ScBi2SbS6 (P1, No. 1), under uniaxial strain of -1.2% in the [001] direction; PET-OMAD-S (machine-learned potential); V/N: 25.3 A^3/atom
PbCdSe2 (P3m1); GGA-PBEsol (remark: without LO-TO splitting); highest Γ-point phonon frequency: 180 cm-1
Al(H2PO2)3 (C2/c, No. 15); r²SCAN; hull distance: 33 meV/atom; E_coh per atom: 4.27 eV per atom; mass density: 2.11 g/cc
Ba4SiGeO4Se4 (Pm, No. 6); GGA-PBEsol; V/N: 22.7 A^3/atom
epsilon-Bi2O3 (Pccn), holes; HSE06 + SOC; maximum PF/τ at room temperature: 5.0 ×10¹⁰ W/(m K² s); maximum PF/τ at 600 K: 15 ×10¹⁰ W/(m K² s); maximum PF/τ at 900 K: 21 ×10¹⁰ W/(m K² s)
CdRhNiTl (F-43m); MACE-MPA-0 (machine-learned potential); polycrystalline shear modulus in the Voigt-Reuss-Hill approximation: 27.82 GPa; modulus of elasticity (Hill average): 77.48 GPa; elastic stiffness c11: 132.7 GPa; elastic stiffness c12: 114.2 GPa; elastic stiffness c44: 55.77 GPa; Poisson's ratio (Voigt–Reuss–Hill average): 0.393
NbMnPt2 (P4/mmm, No. 123); r²SCAN; EFG asymmetry (Nb): 0.00; principal component of the electric field gradient at the manganese site: 1.28 ×10²¹ V/m²; EFG asymmetry (Mn): 0.00
WMoCo (Fddd, No. 70); r²SCAN; W 5d orbital occupancy per atom: 4.9; tungsten 5d band centre (filled states only, Fermi level at zero): -2.80 eV; Mo 4d orbital occupancy per atom: 5.2; molybdenum 4d band centre (filled states only, Fermi level at zero): -2.66 eV; Co 3d orbital occupancy per atom: 7.8; cobalt 3d band centre (filled states only, Fermi level at zero): -2.52 eV
PdNiSn4 (P4/mmm, No. 123), at 2 GPa; HSEsol; lowest optical phonon frequency at Γ (imaginary shown as negative): 80.72 cm-1
HfTi5N6 (C2/m, No. 12); r²SCAN; theoretical Eg (with SOC): 0.00 eV
C2H3N3OS (P-1, No. 2); r2SCAN+rVV10; C 2p orbital occupancy per atom: 2.0; centroid of the occupied C 2p PDOS (E_VBM = 0): -6.67 eV; H 1s orbital occupancy per atom: 0.5; centroid of the occupied H 1s PDOS (E_VBM = 0): -8.69 eV; O 2p orbital occupancy per atom: 4.7; centroid of the occupied O 2p PDOS (E_VBM = 0): -4.18 eV
Ca4RhAg (C2/c, No. 15); r²SCAN; imaginary part of the interband dielectric function at 0.5 eV: 66; imaginary part of the interband dielectric function at 0.75 eV: 45; imaginary part of the interband dielectric function at 1 eV: 32; imaginary part of the interband dielectric function at 1.25 eV: 23; imaginary part of the interband dielectric function at 1.5 eV: 16; imaginary part of the interband dielectric function at 2 eV: 9.0
ZnC2O4·4H2O (P3_121, No. 152); r2SCAN+rVV10 (remark: without LO-TO splitting); highest Γ-point phonon frequency: 3684 cm-1
Mn2SnSiO6 (Pm, No. 6); r2SCAN+U+rVV10; largest atomic magnetic moment: 4.26 μ_B; net magnetization: 0.00 T; energy change from FM to the most stable non-FM ordering: -23 meV per magnetic atom
RbGd2Ag3Te5 (Cmcm); r2SCAN+rVV10; nearest-neighbour bond length d(Ag–Te): 2.76 Å; nearest-neighbour bond length d(Gd–Te): 3.08 Å; nearest-neighbour bond length d(Rb–Te): 3.67 Å
Al(OH)2Cl·2H2O (C2/c, No. 15), electrons as charge carriers; HSE06 + SOC; maximum PF/τ at room temperature: 2.9 ×10¹⁰ W/(m K² s); maximum PF/τ at 600 K: 8.1 ×10¹⁰ W/(m K² s); maximum PF/τ at 900 K: 15 ×10¹⁰ W/(m K² s)